When ScI2 [P-3m1] is calculated with r2SCAN+rVV10, the width of the transparency window above the lowest plasmon is 1.72 eV, the width of the photon-energy range with indefinite permittivity is 1.22 eV, the CIELAB chroma is 13, the L* is 37, the redness (a*) is -1 and the colour coordinate b* is -13.
When Mg3Pd3GeSb2 [P3m1] is calculated with DFT (r2SCAN), the width of the transparency window above the lowest plasmon is 0.00 eV, the width of the photon-energy range with indefinite permittivity is 0.00 eV, the CIELAB chroma is 58, the L* is 78, the redness (a*) is 20 and the colour coordinate b* is 55.
When Ta4N5 [I4/m] is calculated with DFT (r2SCAN), the width of the transparency window above the lowest plasmon is 0.00 eV, the width of the photon-energy range with indefinite permittivity is 0.81 eV, the CIELAB chroma is 8, the L* is 85, the colour coordinate b* is 8 and the lowest plasma energy ħω_p over all polarisations is 2.97 eV.
When Zr2SeS2 [Immm] is calculated with DFT (r2SCAN), the width of the transparency window above the lowest plasmon is 0.00 eV, the width of the photon-energy range with indefinite permittivity is 0.22 eV, the CIELAB chroma is 19, the L* is 54, the redness (a*) is 15 and the colour coordinate b* is -10.